Calculated properties

crystal & symmetry & case & experiment & method & remark & result \\
\hline
Sr4ZnRe2O12 & R-3m & holes & - & r2SCAN+SOC & - & Seebeck coefficient α for a doping density of 1e+18/cm³ at 600 K 816 μV K⁻¹; Seebeck coefficient α for a doping density of 1e+19/cm³ at 600 K 617 μV K⁻¹; Seebeck coefficient α for a doping density of 1e+20/cm³ at 600 K 419 μV K⁻¹; Seebeck coefficient α for a doping density of 1e+21/cm³ at 600 K 218 μV K⁻¹ \\
Sc$_{12}$MgIn$_{3}$ & P4/mmm, #123 & - & - & DFT (r2SCAN) & - & magnetization 0.23 T; spin polarization P at the Fermi energy 63 % \\
TaNbCTe2 & P3m1 & - & - & r2SCAN+rVV10 & - & E$_{f}$ -0.59 eV atom⁻¹ \\
Sc2Ta4Sn3C3 & C2/c & - & - & DFT (r2SCAN) & - & Sc 3d orbital occupancy per atom 2.0; centroid of the occupied Sc 3d PDOS (E$_{F}$ = 0) -2.88 eV; Ta 5d orbital occupancy per atom 3.9; centroid of the occupied Ta 5d PDOS (E$_{F}$ = 0) -3.46 eV; Sn 5s orbital occupancy per atom 1.4; centroid of the occupied Sn 5s PDOS (E$_{F}$ = 0) -8.05 eV \\
CuAlS$_{2}$(101) [I$\bar{4}$2d] contacted by As(0001) [R$\bar{3}$m] & - & - & - & r2SCAN+rVV10 with HSE06 band edges & this method failed a lab check: a barrier's change between two metals on one substrate & electron Schottky barrier 1.61 eV; hole Schottky barrier 1.52 eV \\
ordered Cd$_{0.5}$Zn$_{0.5}$Al$_{1.5}$In$_{0.5}$O$_{4}$ & Cm, #8 & - & - & r2SCAN+rVV10 & doubtful & directionally averaged hole effective mass (harmonic mean) 1.578 m0 \\
Fe$_{2}$CrVO$_{6}$ & R3, #146 & - & - & r2SCAN+U & - & theoretical minimum vertical gap between the valence and conduction bands 1.05 eV \\
KTlUO$_{4}$ & I4mm, #107 & - & - & DFT (r2SCAN) & - & main component V$_{zz}$ of the EFG tensor at K -1.20 ×10²¹ V/m²; EFG asymmetry parameter η at the K site 0.00; K NQCC (absolute value) 1.74 MHz; highest ν$_{NQR}$(K) 0.872 MHz; main component V$_{zz}$ of the EFG tensor at Tl -5.78 ×10²¹ V/m²; EFG asymmetry parameter η at the Tl site 0.00 \\
alpha-caesium lead iodide & Pm$\bar{3}$m, #221 & - & - & r2SCAN+rVV10 & - & splitting of the top two valence bands 0.99 eV \\
Fe$_{3}$GaB & C2/m, #12 & - & - & DFT (r2SCAN) & - & highest spin moment in any atom-centred sphere 2.71 μB \\
indium(III) formate (C$_{3}$H$_{3}$InO$_{6}$) & P6$_{3}$, #173 & $\mathrm{O_{i}}$ defect & - & r2SCAN+rVV10 with HSE06 band edges & - & (0/+) defect level above the top of the valence band 0.96 eV; (0/+) defect level below the bottom of the conduction band 5.85 eV; (-/0) defect level above the top of the valence band 2.99 eV; (-/0) defect level below the bottom of the conduction band 3.82 eV; (2-/-) defect level above the top of the valence band 4.14 eV; (2-/-) defect level below the bottom of the conduction band 2.66 eV \\
Ba$_{2}$GeSe$_{4}$ & Ama2, #40 & absolute temperature 300 K & - & r2SCAN+rVV10 & - & cutoff frequency for 50% of the phonon heat transport 23 cm-1; cutoff frequency for 90% of the phonon heat transport 95 cm-1 \\
KFe$_{3}$ & R$\bar{3}$m, #166 & - & - & DFT (r2SCAN) & - & average volume per atom 24.5 Å^3/atom \\
lead sulphide (PbS) & P2$_{1}$/m, #11 & $\mathrm{Au_{Pb}}$ defect (6-fold site), sublattice concentration 1/16 & undoped PbS (Fm-3m): band gap = 0.4 eV (bulk) & DFT (PBEsol) & - & theoretical widest DOS gap near the Fermi level E$_{F}$ 0.539 eV; theoretical energy gap between occupied and unoccupied states 0.000 eV \\
Ag$_{5}$Cu$_{3}$(100) surface & C2/m, #12 & 4.5 Å thick & - & DFT-LDA & doubtful & density of states N(E) averaged over approximately E$_{F}$ ± 0.2 eV 0.298 states/eV per atom \\
MgSO4 & Pnma & - & - & diffusion Monte Carlo on cohesion (with LDA's fixed nodes, against r2SCAN+rVV10) & - & DMC correction to E$_{coh}$ -0.18 eV atom⁻¹ \\
Zn$_{5}$OS$_{4}$ & P1, #1 & - & - & DFT (r2SCAN) & - & shear modulus 35 GPa; Young's modulus 92 GPa \\
FeTeSe & Pmn2$_{1}$, #31 & - & - & DFT (r2SCAN) & - & N_3d(E$_{F}$) of Fe in states/(eV·Fe atom) 0.51; N_5s(E$_{F}$) of Te in states/(eV·Te atom) 0.007; N_5p(E$_{F}$) of Te in states/(eV·Te atom) 0.23; N_4p(E$_{F}$) of Se in states/(eV·Se atom) 0.14 \\
Cs$_{2}$LiCaBr$_{5}$ & Cmc2$_{1}$, #36 & - & - & r2SCAN+rVV10 & - & E$_{f}$ -2.07 eV atom⁻¹ \\
Y$_{12}$Ni$_{6}$Ga & Im$\bar{3}$, #204 & - & - & DFT (r2SCAN) & - & mean combined spin moment of each Ni atom and the polarization it induces 0.29 μB \\
Ta$_{2}$CrB$_{2}$ & P4/mbm, #127 & - & - & PBEsol+SOC & - & phonon cutoff energy 86 meV \\
Bi4MgS7 & Cm & - & - & r2SCAN+rVV10 & - & mean Bader effective charge Q$_{B}$ of Bi 1.37 e; mean Bader effective charge Q$_{B}$ of Mg 1.70 e; mean Bader effective charge Q$_{B}$ of S -1.03 e \\
Y$_{3}$Ga$_{3}$Al & C2/m, #12 & - & - & DFT (r2SCAN) & - & plasma frequency 2.21 eV; rms Fermi velocity ⟨v_F²⟩^(1/2) 3.29 ×10⁵ m/s; bulk resistivity × electron mean free path 35.9 ×10⁻¹⁶ Ω m²; smallest intraband plasma frequency 1.99 eV; largest intraband plasma frequency 2.33 eV; product of bulk resistivity and mean free path (ρ$_{0λ}$) along the optimal axis 32.2 ×10⁻¹⁶ Ω m² \\
PbCu$_{2}$O$_{3}$ & Cmmm, #65 & lattice fixed to that of BaCu$_{2}$O$_{3}$ & - & r2SCAN+rVV10 & - & theoretical band gap 0.00 eV \\
monoclinic hafnium dioxide & - & $\mathrm{Mg_{Hf}}$-$\mathrm{Al_{Hf}}$ associate & - & DFT (r2SCAN) & - & energy of the lowest-lying structure found with net charge -3 and pair distance 4.54 Å, referenced to the closest pair 0.06 eV \\
wurtzite-derived orthorhombic zinc tin nitride(120) surface & Pna2$_{1}$, #33 & - & - & DFT (r2SCAN) & - & surface IP 5.13 eV \\
sodium aurate (NaAuO$_{2}$) & Cmcm, #63 & (100) surface plane, 3.6 Å thick & - & hybrid DFT (HSE06) & - & theoretical band gap 3.42 eV \\
Na$_{2}$Ce$_{2}$Br$_{7}$ & Imm2, #44 & - & - & r2SCAN+U & - & main component V$_{zz}$ of the EFG tensor at Na 0.80 ×10²¹ V/m²; EFG asymmetry parameter η at the Na site 0.45; Na NQCC (absolute value) 2.01 MHz; highest ν$_{NQR}$(Na) 1.04 MHz \\
CaLaPdAg & F$\bar{4}$3m, #216 & - & - & DFT (r2SCAN) & - & Ag 4d orbital occupancy per atom 9.8; centroid of the occupied Ag 4d PDOS (E$_{F}$ = 0) -5.21 eV \\
ZrMnIr$_{2}$ & P4/mmm, #123 & - & - & DFT (r2SCAN) & - & absorption cross section per particle volume (C$_{abs}$/V) for a small sphere immersed in water, 400 to 700 nm 8.1 μm²/μm³; absorption cross section per particle volume (C$_{abs}$/V) for a small sphere immersed in water, 700 to 1350 nm 4.1 μm²/μm³ \\
tellurium(IV) oxide (TeO$_{2}$) & Ima2, #46 & holes in the valence band & - & r2SCAN+SOC & - & Seebeck coefficient α for a doping density of 1e+18/cm³ at 600 K 756 μV K⁻¹; Seebeck coefficient α for a doping density of 1e+19/cm³ at 600 K 558 μV K⁻¹; Seebeck coefficient α for a doping density of 1e+20/cm³ at 600 K 360 μV K⁻¹; Seebeck coefficient α for a doping density of 1e+21/cm³ at 600 K 167 μV K⁻¹ \\
Na2AuSb2 & C2/m & - & - & r2SCAN+rVV10 & - & absorption cross section per particle volume (C$_{abs}$/V) for a small sphere immersed in water, 400 to 700 nm 13 μm²/μm³; absorption cross section per particle volume (C$_{abs}$/V) for a small sphere immersed in water, 700 to 1350 nm 9.1 μm²/μm³ \\